When TiTa2Al4 in I4/mmm is calculated with EAM (force field), the lowest zone-centre optic mode frequency (negative when imaginary) is 59.47 1/cm.
We ran r²SCAN on a (001) slab of FeAu$_4$ in I4/mmm (9.9 Å thick) and found that its total magnetic moment per atom is 0.7 μB per atom.